DFT-r2SCAN gives orthorhombic MgHfZnIn intermetallic in Pmmm a PDOS(EF) of hafnium 5d orbitals per eV per atom of Hf of 0.87, a PDOS(EF) of zinc 3d orbitals per eV per atom of Zn of 0.009, a PDOS(EF) of indium 5s orbitals per eV per atom of In of 0.006 and a PDOS(EF) of indium 5p orbitals per eV per atom of In of 0.17.